DFT results

Ni$_5$Cr (P4/mmm); r²SCAN (remark: doubtful); net magnetic moment μ: 0.6 μB/atom
CuCa$_2$PbSi$_2$O$_8$ (P-3m1), lattice fixed to that of BaCa$_2$CuSi$_2$O$_8$; MVS; net magnetic moment μ: 0.1 μB/atom
spinel Cr$_2$CdO$_4$ (Fd-3m); r2SCAN+U; net magnetic moment μ: 0.9 μB/atom
SrBe2B (C2/m); r2SCAN+rVV10; net magnetic moment μ: 0.0 μB/atom
CoAs$_2$F$_{12}$ (P-1); r2SCAN+U+rVV10; net magnetic moment μ: 0.0 μB/atom
CoPd5P (P4/mmm); r²SCAN; net magnetic moment μ: 0.4 μB/atom
IrFeCaC$_2$ (Cm); r²SCAN; net magnetic moment μ: 0.0 μB/atom
TiSb$_2$ (I4/mcm); r2SCAN+D4; net magnetic moment μ: 0.0 μB/atom
Ni5Ge (C2/m), +2% biaxial strain in the (100) plane; BEEF-vdW; net magnetic moment μ: 0.1 μB/atom
Ti5Rh (P4/mmm); r²SCAN; net magnetic moment μ: 0.0 μB/atom
Cu$_8$Ni$_2$Co$_3$ (R-3m); r²SCAN (remark: the magnetic order is undecided); net magnetic moment μ: 0.5 μB/atom
C$_{14}$H$_{14}$CuN$_4$O$_8$ (P-1); r2SCAN+rVV10; net magnetic moment μ: 0.0 μB/atom
AuCuRuV (Pmmm); r²SCAN (remark: doubtful); net magnetic moment μ: 0.3 μB/atom
PtCo$_5$MoTa (P4/mmm), lattice fixed to that of TaMoCo$_5$Ni; MGGAC; net magnetic moment μ: 0.3 μB/atom
TbNaO$_2$ (C2/m), P2/m-type order, 50% pairs of dissimilar atoms; HSE06; net magnetic moment μ: 1.5 μB/atom
RuYb$_2$B$_6$ (Pbam); r²SCAN; net magnetic moment μ: 0.0 μB/atom